With HSE06 hybrid DFT, we obtain for Hg2Cd3S4Te (space group R3m) (+0.75% biaxial strain in the (10-10) plane) a calculated electronic band gap of 0.00 eV.
Calculations on monoclinic TlRu(SO4)2 (space group C2/m, monoclinic) with r2SCAN shifted to the HSE06 gap yield a calculated E_onset − E_g of 0.38 eV, a direct absorption onset at α = 10 μm⁻¹ of 3.47 eV, a linear absorption coefficient (direct transitions, 589 nm) of 0.00 per μm and a limiting efficiency of a 0.5-micrometre-thick solar cell based on the direct absorption spectrum of 4.3 %.
Calculations on trigonal Sr3Fe2PtO9 (space group P-3m1, trigonal) with r2SCAN+U yield a bulk elastic modulus of 158 GPa.
With r2SCAN meta-GGA, we obtain for Nb2MnSi3 (space group P63/mmc) a J_s of 0.16 T and a spin polarization at the Fermi level of -15 %.
Calculations on triclinic KCu2CrCl8 (space group P-1, triclinic) with r2SCAN+U+rVV10 shifted to the HSE06 gap yield an index of refraction at 589 nm along a principal axis tilted 15° from a of 1.79, a refractive index at 589 nm in a direction 31° from the b axis of 1.95 and a refractive index n for 589 nm light polarised at 27° to the c axis of 2.02.
Calculations on the cubic PbTiO3 (310) surface (space group Pm-3m, cubic) (terminated by a half layer of O over PbTiO, from the bulk band edges) with HSE06 hybrid DFT yield a conduction band minimum below the vacuum level of 3.08 eV.
With r2SCAN meta-GGA, we obtain for orthorhombic GaO (space group Imm2, orthorhombic) (at 300 K) an a-axis lattice thermal conductivity of 44 W/m-K, a κ_ph ∥ b of 23 W/m-K and a LTC along the c-axis of 32 W/m-K.
With HSE06 hybrid DFT, we obtain for trigonal Pb3SnCd2Se6 (space group P-3m1, trigonal) a calculated electronic band gap of 0.74 eV.